With PBEsol, we obtain for CuHg2GaTe3S (space group Cm) a shortest center-to-vertex distance in the Te coordination polyhedron of 2.560 Å and a largest Te–ligand distance in the first coordination shell of 2.805 Å.